Computed values

| Crystal | Space group | System | Theory | Remark | Result |
|---|---|---|---|---|---|
| hexagonal Mg (0001)/cubic Li2AgSb (110) stack | - | - | r2SCAN+rVV10 | this method failed a lab check: work of separation | W_sep 0.886 J m-2 |
| CrPt2Rh | P4/mmm | - | r2SCAN meta-GGA | - | volume-normalized absorption cross section of a small nanosphere in water (400–700 nm) 8.8 μm²/μm³; volume-normalized absorption cross section of a small nanosphere in water (700–1350 nm) 3.6 μm²/μm³ |
| InPdSrZn2 | Imm2 | - | MACE-MPA-0 (machine-learned potential) | - | softest optical mode frequency at q = 0 (negative if unstable) 66.13 cm⁻¹ |
| B2CoNb2 | P4/mbm | j: 0.43, double counting: fixed, bands: pbesol, kelvin: 600 | PBEsol+DMFT at 600 K with J = 0.43 eV and a fixed double counting | - | percentage of magnetic-ion-derived states at the poorer edge of the DMFT gap Eg, reported as 0 if Eg is zero or set by a wide band 0.00 % |
| Au2SnY2 | P4_2/mnm | - | r2SCAN meta-GGA | - | cell length a 7.881 Å; cell length c 7.517 Å |
| Ga2O4Sr | P2_1 | substitutional Cl impurity at the O site (Cl(O)), 2a (0.34, 0.49, 0.35) | r2SCAN with HSE06 band edges | - | transition level (+/-) above Ev 4.01 eV; transition level (+/-) below Ec 0.79 eV |
| Bi4In2Se9 | P-3c1 | - | HSE06+D3 | - | volume 27.9 A^3/atom |
| LaAg2Sn2 | C2/m | - | r2SCAN meta-GGA | - | ⟨ε2^inter⟩ (800–2500 nm) 28 |
| O8PbSnSr4 | C2/m | - | SevenNet-0 (machine-learned potential) | without LO-TO splitting | maximum zone-center phonon frequency (no LO-TO splitting) 650 cm⁻¹ |
| La2Rh4Sn3Y | P-4m2 | - | r2SCAN meta-GGA | - | ε2^inter(3 eV) 13; ε2^inter(5 eV) 7.0 |
| NOY2 | R-3m | - | HSE06 hybrid DFT | - | softest optical mode frequency at q = 0 (negative if unstable) 159.8 cm⁻¹ |
| AsTeV | Immm | - | r2SCAN meta-GGA | - | smallest arsenic–arsenic separation d_min 2.47 Å; nearest-neighbour bond length d(V–As) 2.64 Å; nearest-neighbour bond length d(V–Te) 2.76 Å |
| CdK2O12Pu3 | P-1 | - | r2SCAN+U | - | net spin moment μS from a spin-orbit calculation 1.86 μB per formula unit |
| Ca3O7Sn2 | Cmc2_1 | at T = 600 K | r2SCAN meta-GGA | - | phonon frequency below which 50% of the heat is carried 68 cm⁻¹; phonon frequency below which 90% of the heat is carried 262 cm⁻¹ |
| AlFeRe2 | Pmmm | - | r2SCAN meta-GGA | doubtful | largest normal-mode wavenumber at the simulation cell's Brillouin-zone center 385.4 cm⁻¹ |
| NaTa2Te4 | C2/m | - | r2SCAN+rVV10 | - | PDOS(EF) of tantalum 5d orbitals per eV per atom of Ta 0.83; PDOS(EF) of tellurium 5s orbitals per eV per atom of Te 0.006; PDOS(EF) of tellurium 5p orbitals per eV per atom of Te 0.21 |